First-principles data

LiCuF4 (Cmmm)
functional: HSE06 hybrid DFT
heat of formation: -2.03 eV per atom

CdZnSSe (P3m1)
functional: DFT (PBEsol)
heat of formation: -0.60 eV per atom

Hf3VO8 (P-4m2)
functional: DFT (PBEsol)
heat of formation: -3.13 eV per atom

AgNiMoF6 (R3)
functional: r2SCAN+U
heat of formation: -2.25 eV per atom

TiSiC2 (P63mc)
functional: DFT (PBE)
heat of formation: -0.14 eV per atom

Cu2NbPN4 (Pc)
functional: r2SCAN+rVV10
heat of formation: -0.47 eV per atom

BaAgPS4 (I-4)
functional: r2SCAN meta-GGA
heat of formation: -1.02 eV per atom

TlPd2S3 (R-3m)
functional: r2SCAN meta-GGA
heat of formation: -0.45 eV per atom

Li2FeO3 (C2)
functional: r2SCAN+U
heat of formation: -1.86 eV per atom

IrCuAl (P3m1)
functional: r2SCAN meta-GGA
heat of formation: -0.24 eV per atom

AlVO4 (C2/m)
functional: r2SCAN meta-GGA
heat of formation: -2.83 eV per atom

CoBO3 (R-3c)
functional: r2SCAN+U
heat of formation: -1.88 eV per atom

CdCu2S2 (I4/mmm)
functional: PET-OMat-S (machine-learned potential)
heat of formation: -0.12 eV per atom

LiLaO2 (Cmcm)
functional: r2SCAN meta-GGA
heat of formation: -2.94 eV per atom

CsCd2As4 (I4/mmm)
functional: r2SCAN meta-GGA
heat of formation: -0.21 eV per atom

Li5Pt3Sb3 (I-4m2)
functional: DFT (PBEsol)
heat of formation: -0.66 eV per atom

low-temperature LaIr2Si2
functional: LAK
remark: doubtful: it includes the strain energy of another functional's geometry
heat of formation: -1.11 eV per atom

BiGaO3 (R3c)
functional: r2SCAN meta-GGA
heat of formation: -1.65 eV per atom

MoIrAl (F-43m)
functional: r2SCAN+D4
heat of formation: -0.42 eV per atom

Bi2RuOsO8 (P-1)
functional: r2SCAN meta-GGA
heat of formation: -1.23 eV per atom

CoMoO(PO4) (C2/c)
functional: r2SCAN meta-GGA
heat of formation: -1.91 eV per atom

double perovskite Ba2ZnUO6
functional: r2SCAN meta-GGA
heat of formation: -3.02 eV per atom

CuFeF6 (P2/c)
functional: r2SCAN meta-GGA
heat of formation: -2.15 eV per atom

half-Heusler TaFeSb (F-43m)
functional: r2SCAN+rVV10
heat of formation: -0.20 eV per atom